First-principles data

- Ir2VO7 (space group Pna2_1, #33): r2SCAN+rVV10 volume of the conventional unit cell (Z = 4) 417.2 Å³
- SrN (space group C2/m, #12): SevenNet-0 (machine-learned potential) volume of the conventional unit cell (Z = 8) 350.5 Å³
- Hf3ZrPd8 (space group Immm, #71): PET-MAD-S 1.6 (machine-learned potential) volume of the conventional unit cell 404.5 Å³, number of formula units Z 2
- Ti2NbC3 (space group P63/mmc): r2SCAN volume of the conventional unit cell 126.0 Å³, number of atoms in the cell 12